Simulation summary

crystal & space group & case & functional & result \\
\hline
Pd$_3$NiAu$_2$ & P4/mmm & lattice parameters set to Pd$_3$NiCu$_2$ values & PBEsol+DMFT & largest long-lived d-shell local moment in the paramagnetic state 0.722 Bohr magnetons; largest instantaneous d-shell moment m$_{inst}$ 1.059 Bohr magnetons \\
TlNpSnSe$_3$ & P2$_1$/m & - & r2SCAN+rVV10 & site-projected magnetic moment of Np 3.71 Bohr magnetons \\
LaPt$_2$In$_7$ & I4/mmm & - & r2SCAN meta-GGA & 11 component of the elastic stiffness tensor in Voigt notation 141 GPa; 12 component of the elastic stiffness tensor in Voigt notation 43.5 GPa; 13 component of the elastic stiffness tensor in Voigt notation 55.3 GPa; 33 component of the elastic stiffness tensor in Voigt notation 133 GPa; 44 component of the elastic stiffness tensor in Voigt notation 39.4 GPa; 66 component of the elastic stiffness tensor in Voigt notation 39.4 GPa \\
PdSi2 & Fm-3m & - & vdW-DF-C09 & heat of formation -0.18 eV per atom \\
V$_3$Cr(010) & Immm & 6.2 Å thick film & DFT (PBEsol) & electronic DOS in a window of about ±0.2 eV centered on the Fermi energy 1.449 states/eV per atom \\
Pd$_4$Ag$_3$Ga & I4/mmm & - & r2SCAN meta-GGA & 11 component of the elastic stiffness tensor in Voigt notation 196 GPa; 12 component of the elastic stiffness tensor in Voigt notation 93.7 GPa; 13 component of the elastic stiffness tensor in Voigt notation 139 GPa; 33 component of the elastic stiffness tensor in Voigt notation 158 GPa; 44 component of the elastic stiffness tensor in Voigt notation 71.7 GPa; 66 component of the elastic stiffness tensor in Voigt notation 34.4 GPa \\
LaZrSbO$_6$ & P-31c & - & r2SCAN meta-GGA & absolute value of eQV_zz/h at the zirconium nucleus 29.3 MHz; highest ν$_{NQR}$(Zr) 8.80 MHz; Sb-site V$_{zz}$ 1.75 ×10²¹ V/m²; antimony electric field gradient (EFG) asymmetry parameter 0.00; absolute value of eQV_zz/h at the antimony nucleus 22.9 MHz; highest ν$_{NQR}$(Sb) 6.88 MHz \\
tetragonal YSi$_2$ (001) on top of InGaAs$_2$ (100) [zincblende (110)] & - & - & r2SCAN+rVV10 & shortest nearest-neighbour distance across the interface 2.38 Å; interface dipole potential step ΔV -0.232 eV \\